Simulation summary

crystal, symmetry, method, result
orthorhombic Bi2CuIrO8, Cmmm, DFT (r2SCAN), mean atomic spin moment of copper including its induced spin density 0.67 μ_B; mean atomic spin moment of iridium including its induced spin density 1.42 μ_B
orthorhombic ZnMnO2, Pna2_1, DFT (r2SCAN), mean atomic spin moment of manganese including its induced spin density 4.89 μ_B
rhombohedral K3Na3VCl8, R-3m, r²SCAN+U+rVV10, mean atomic spin moment of vanadium including its induced spin density 3 μ_B
orthorhombic LiHgZn2F8, Cmmm, DFT (r2SCAN), mean atomic spin moment of mercury including its induced spin density 1 μ_B
RaYCuFeO5, P4mm, DFT (r2SCAN), mean atomic spin moment of copper including its induced spin density 0.62 μ_B; mean atomic spin moment of iron including its induced spin density 4.72 μ_B
Ti6NbZn, P4/mmm, DFT (r2SCAN), mean atomic spin moment of niobium including its induced spin density 0.64 μ_B
triclinic MnHfV2O6, P1, DFT (r2SCAN), mean atomic spin moment of manganese including its induced spin density 4.88 μ_B
monoclinic CsCaMnCl5, C2/c, r²SCAN+U+rVV10, mean atomic spin moment of manganese including its induced spin density 5 μ_B
SrIn2CrF8, P-1, r²SCAN+U, mean atomic spin moment of chromium including its induced spin density 4 μ_B
CsPbVBr6, C2, r²SCAN+U+rVV10, mean atomic spin moment of vanadium including its induced spin density 2 μ_B
MnGa2MoO8, Cmmm, r²SCAN+U, mean atomic spin moment of manganese including its induced spin density 3 μ_B
Na4CoTeO6, P2/c, r²SCAN+U, mean atomic spin moment of cobalt including its induced spin density 3 μ_B
orthorhombic BaV2O5, Pmmn, r²SCAN+U, mean atomic spin moment of vanadium including its induced spin density 1 μ_B
triclinic Zr9VO20, P1, r²SCAN+U, mean atomic spin moment of vanadium including its induced spin density 1 μ_B
monoclinic Rb2GdP2S7, C2, r²SCAN+rVV10, mean atomic spin moment of gadolinium including its induced spin density 7 μ_B
hexagonal Ti2PdAuAl2, P-6m2, DFT (r2SCAN), mean atomic spin moment of titanium including its induced spin density 0.93 μ_B